Simulation summary

Task: estimate the r²SCAN+D3(BJ) result for 2H-SnS2 (P-3m1) (biaxially strained by -3% in the (0001) plane, cell otherwise fixed).
Answer: CBM effective mass 0.40 mₑ

Q: What does DFT (PBEsol) give for 15R-SiC (R3m) (+2.4% biaxial strain in the (0001) plane, other dimensions held)?
A: The CBM effective mass is 0.34 mₑ.
Experiment gives unstrained SiC (15R, R3m) an electron mass of 1 m_e.

Q: What does LDA+SOC give for half-Heusler MgLiAs (20 GPa)?
A: The CBM effective mass is 0.27 mₑ.

Task: estimate the DFT (r2SCAN) result for CdNa2GeO4 (Pc).
Answer: CBM effective mass 0.39 mₑ

Q: What does DFT (r2SCAN) give for Al2CdS4 (Fd-3m) (same cell size and shape as ZnAl2S4)?
A: The CBM effective mass is 0.42 mₑ.

Q: What does DFT (LDA) give for TiSi3C4 (P-4m2) (+2% biaxial strain in the (001) plane, other dimensions held) (remark: doubtful)?
A: The CBM effective mass is 0.39 mₑ.

Q: What does PW91 give for MgGeN2 (R-3m) (+3% biaxial strain in the (0001) plane, other dimensions held)?
A: The CBM effective mass is 0.40 mₑ.

Task: estimate the WC result for ZnMgTe2 (P-4m2) ((001) in-plane biaxial strain of +1%).
Answer: CBM effective mass 0.13 mₑ

Task: estimate the DFT (PBEsol) result for Al2PAs (P3m1).
Answer: CBM effective mass 0.32 mₑ

Task: estimate the DFT (PBEsol) result for chalcopyrite AlGaAs2.
Answer: CBM effective mass 0.07 mₑ

Q: What does AM05 give for La2Se2S (P-3m1)?
A: The CBM effective mass is 0.55 mₑ.

Task: estimate the RPBE result for GeC (R-3m) (ε_[0001] = -1.2%, uniaxial).
Answer: CBM effective mass 0.33 mₑ

Task: estimate the DFT (PBE) result for B4P3N (Cm).
Answer: CBM effective mass 0.57 mₑ

Q: What does DFT (LDA) give for B2SbP (P-4m2)?
A: The CBM effective mass is 0.31 mₑ.

Q: What does DFT (PBE) give for CsZnPS4 (I-4)?
A: The CBM effective mass is 1.45 mₑ.

Task: estimate the DFT (PBE) result for Mg2STe (P-4m2).
Answer: CBM effective mass 0.25 mₑ

Q: What does DFT (r2SCAN) give for wurtzite AlP (P6_3mc)?
A: The CBM effective mass is 0.32 mₑ.

Q: What does DFT (PBEsol) give for cubic BAs ((001) in-plane biaxial strain of +3%)?
A: The CBM effective mass is 0.30 mₑ.

Q: What does DFT (LDA) give for AlGaP2 (I-42d) (remark: doubtful)?
A: The CBM effective mass is 0.34 mₑ.

Q: What does DFT (PBEsol) give for Ruddlesden-Popper TiSr2O4 (I4/mmm) ((001) in-plane biaxial strain of -2%) (remark: doubtful)?
A: The CBM effective mass is 0.56 mₑ.

Task: estimate the DFT (LDA) result for BaCaHf2O6 (Pmm2).
Answer: CBM effective mass 0.59 mₑ

Q: What does DFT (LDA) give for GePbC2 (P-4m2)?
A: The CBM effective mass is 0.31 mₑ.

Q: What does PW91 give for GaYN2 (P-4m2) ((110) in-plane biaxial strain of +1.5%)?
A: The CBM effective mass is 0.22 mₑ.

Task: estimate the PBE+D3(BJ) result for zinc-blende GaP (F-43m).
Answer: CBM effective mass 0.31 mₑ
Experiment gives GaP (F-43m) an electron mass of 0.25 m_e (n-type, cyclotron mass, B along [100], pulsed-field cyclotron resonance).

Q: What does PBEsol+D3 give for Al3InP4 (P-4m2) (remark: doubtful)?
A: The CBM effective mass is 0.32 mₑ.

Task: estimate the DFT (LDA) result for W4S5Se3 (P3m1) ((0001) in-plane biaxial strain of -1%).
Answer: CBM effective mass 0.46 mₑ

Task: estimate the GLLB-SC result for zinc-blende ZnS (F-43m) (at 12 GPa).
Answer: CBM effective mass 0.22 mₑ
When ZnS (zincblende, F-43m) at ambient pressure is measured, the electron mass is 0.3 m_e (298 K).

Task: estimate the DFT (PBEsol) result for ceria (CeO2) (Fm-3m) (+2% uniaxial strain along [111]) (remark: doubtful).
Answer: CBM effective mass 3.35 mₑ

Task: estimate the DFT (PBE) result for w-BN (P63mc) (-0.8% biaxial strain in the (11-20) plane).
Answer: CBM effective mass 0.40 mₑ

Q: What does DFT (PBEsol) give for Ruddlesden-Popper Ba2SnO4 (I4/mmm) (+1.6% uniaxial strain along [001], other dimensions held)?
A: The CBM effective mass is 0.38 mₑ.

Task: estimate the MS2 result for ZnMgSe2 (P3m1) ((0001) in-plane biaxial strain of +2%).
Answer: CBM effective mass 0.15 mₑ

Task: estimate the PW91 result for B3 BeTe (ε_[111] = -1%, uniaxial).
Answer: CBM effective mass 0.37 mₑ